Calculated properties

* trigonal HfMoC in P3m1: DFT (r2SCAN) bulk elastic modulus 223 GPa